First-principles data

Compound	Space group	System	Functional	Calculated electronic band gap [eV]	lab value
Y6O5F8	P1	-	HSE06	6.56	-
RuSb2Te	Immm	-	HSE06	0.00	RuSb2Te (skutterudite, Im-3): band gap = 1.2 eV
ordered Cd0.8Hg0.2Se (100) surface	I-4m2	4.3 Å thin film	HSE06	2.44	-
C16H18OS	P-1	-	HSE06	4.82	-